Computed values

Compound; Space group; Functional; Result
SrAg4Sb2; R-3m; DFT-PBEsol; "unit cell volume (hexagonal axes) 471.7 Å³; number of atoms in the cell 21"
Zr4BN2; C2/m, no. 12; DFT (r2SCAN); "unit-cell volume (14 atoms) 207.2 Å³; volume per atom 14.80 Å³"
MoO2; P63/mmc, no. 194; HSE06+D3; volume of the conventional unit cell (Z = 2) 65.04 Å³
MgSO4; F-43m, no. 216; DFT-PBEsol; "volume of the conventional unit cell 476.2 Å³; number of formula units Z 4; volume per atom 19.84 Å³"